Calculated properties

Task: estimate the r2SCAN+rVV10 result for As2Te (P-3m1).
Answer: occupation n_5p per Te atom 4.0 and barycentre of the filled part of the Te 5p band referenced to the Fermi energy -3.49 eV

Task: estimate the r2SCAN meta-GGA result for AuIn4Pd (P4/mmm).
Answer: density of states at the Fermi level with spin-orbit coupling 0.31 per eV per atom

Task: estimate the r2SCAN meta-GGA result for AsIrPd (P4/nmm).
Answer: bulk elastic modulus 177 GPa

Q: What does r2SCAN meta-GGA give for ordered MnAl0.5In1.5 (Fmmm)?
A: The E_f is 0.0 eV per atom.

Q: What does r2SCAN meta-GGA give for CuZn15 (P-6m2)?
A: The electronic density of states at the Fermi level N(EF) is 0.18 per eV per atom.

Q: What does HSE06 hybrid DFT give for the (001) surface of EuBi2O4Br (P4/mmm) (ending in half a plane of Br over Bi, from the bulk band edges)?
A: The surface ionisation energy is 7.4 eV.

Task: estimate the r2SCAN meta-GGA result for Ac3O7Ta (Cmcm).
Answer: mean atomic volume 16 A^3/atom

Q: What does r2SCAN meta-GGA give for RbH2PO4·H2O (P21/c)?
A: The bulk elastic modulus is 21 GPa.

Task: estimate the r2SCAN meta-GGA result for AsCsK2O4 (I-42m) (+1% uniaxial strain along [110]).
Answer: total energy per atom referenced to zero strain 0.074 meV atom⁻¹ and uniaxial stress (tension positive) 0.153 GPa

Task: estimate the HSE06+D3(BJ) result for HfSnS4 (P2/m).
Answer: calculated energy gap 0.9 eV

Q: What does r2SCAN meta-GGA give for D024 Pd3Ti?
A: The absorptive part of the interband relative permittivity at 0.5 eV is 11, the absorptive part of the interband relative permittivity at 0.75 eV is 19, the absorptive part of the interband relative permittivity at 1 eV is 29, the absorptive part of the interband relative permittivity at 1.25 eV is 38, the absorptive part of the interband relative permittivity at 1.5 eV is 49 and the absorptive part of the interband relative permittivity at 2 eV is 55.

Task: estimate the r2SCAN+rVV10 result for CuPS4 (C2/c) (at 300 K).
Answer: phonon thermal conductivity (κph) 2.6 W/mK, monoisotopic lattice thermal conductivity 2.6 W/mK, lattice thermal conductivity of a polycrystal with 100 nm grains 2.3 W/mK, lattice heat diffusivity 1.8 mm²/s, CV per unit volume 1.46 MJ/(m³ K) and heat-capacity-weighted anharmonic linewidth-to-frequency ratio in percent 3.9

Task: estimate the r2SCAN with HSE06 band edges result for Bi on Mo's site in Cs5BiMo4O16 (C2/c) (site 8f at 0.21 0.31 0.64, in the growth that favours it most).
Answer: energy of formation for net charge 0 with the electron chemical potential at the VBM 3.82 eV and energy of formation for net charge -1 with the electron chemical potential at the VBM 5.72 eV

Task: estimate the r2SCAN+rVV10 result for CeCs2LaSe4 (P-3m1).
Answer: energy above hull (E_hull) 0.0 meV atom⁻¹, cohesive energy per atom 4.68 eV per atom and ρ 5.07 g/cm^3

Q: What does r2SCAN meta-GGA give for BiFe9Ge4HfSi2 (R3m)?
A: The E_f is -0.1 eV per atom.

Task: estimate the r2SCAN+rVV10 result for GeTaS3 (Pnma).
Answer: C44 11.9 GPa, C55 16.0 GPa and C66 11.0 GPa